First-principles data

TaGeSi (space group F222, orthorhombic)
functional: r²SCAN
cell volume V (24 atoms): 369.4 Å³
volume per atom: 15.39 Å³

GaAl5 (space group P-3m1)
functional: r²SCAN
cell volume V: 96.26 Å³
number of atoms in the cell: 6

chalcopyrite CuInSe2 (space group I-42d)
functional: r²SCAN
conventional cell volume: 393.4 Å³
number of atoms in the cell: 16
volume per atom: 24.59 Å³

Ti4V2CN (space group P-3m1, trigonal)
functional: r²SCAN
cell volume (Z = 1): 104.0 Å³

Li4Ca3(CO3)5 (space group R32, rhombohedral)
functional: r²SCAN
unit cell volume (hexagonal axes, Z = 3): 934.7 Å³
volume per atom: 11.54 Å³

Ca4Ge3Si(BO3)8 (space group P-1, triclinic)
functional: r²SCAN
volume of the conventional unit cell: 394.4 Å³
number of atoms in the cell: 40
volume per atom: 9.860 Å³

Ta4WC5 (space group R-3m, rhombohedral)
functional: PBEsol
conventional cell volume (hexagonal axes, Z = 3): 324.6 Å³

BaLaCu2Bi2 (space group P-3m1, trigonal)
functional: optPBE-vdW
unit cell volume: 174.7 Å³
number of atoms in the cell: 6

AgCr2S4 (space group R3m, rhombohedral)
functional: r²SCAN
unit cell volume (hexagonal axes, 21 atoms): 380.9 Å³

vanadium(II) bromide (VBr2) (space group P-3m1, trigonal)
functional: r2SCAN+rVV10
conventional cell volume (3 atoms): 75.36 Å³

TaNbW6 (space group P4/mmm, tetragonal)
functional: r²SCAN
unit cell volume: 130.4 Å³
number of formula units Z: 1

Bi2ScAlO6 (space group R3)
functional: PET-OMAD-S (machine-learned potential)
unit cell volume (hexagonal axes, Z = 3): 367.1 Å³

Pt3SeS3Te2 (space group P3m1, trigonal)
functional: r2SCAN+D3(BJ)
volume of the conventional unit cell (Z = 1): 186.7 Å³
volume per atom: 20.74 Å³

SnGeSeS (space group Pm, monoclinic)
functional: r2SCAN+rVV10
volume of the unit cell: 192.4 Å³
number of formula units Z: 2

La10Pb5I2 (space group Cm, monoclinic)
functional: r²SCAN
volume of the conventional unit cell: 1160 Å³
number of formula units Z: 2
volume per atom: 34.12 Å³

Sr4GeTe5 (space group I4/mmm, tetragonal)
functional: r²SCAN
unit cell volume: 716.0 Å³
number of atoms in the cell: 20
volume per atom: 35.80 Å³

CuS (space group P-3m1)
functional: r2SCAN+rVV10
volume of the conventional unit cell (12 atoms): 204.4 Å³

AgHg2GaSe4 (space group I-42m, tetragonal)
functional: LDA
unit cell volume: 414.4 Å³
number of atoms in the cell: 16

NaCuIn2Te4 (space group I-4)
functional: r²SCAN
unit cell volume (16 atoms): 544.0 Å³

PdPtNi2GeSi (space group P4mm)
functional: r2SCAN+rVV10
cell volume: 77.54 Å³
number of atoms in the cell: 6

HgNb7S16 (space group P2/c)
functional: r2SCAN+rVV10
conventional cell volume (Z = 2): 956.6 Å³

LuAlH6 (space group R-3m)
functional: r²SCAN
unit cell volume (hexagonal axes): 191.6 Å³
number of atoms in the cell: 24

NbWNi2Rh2 (space group Imm2)
functional: PBEsol
unit cell volume: 162.2 Å³
number of atoms in the cell: 12

La3ScO (space group Pm-3m, cubic)
functional: r²SCAN
volume of the unit cell: 134.9 Å³
number of formula units Z: 1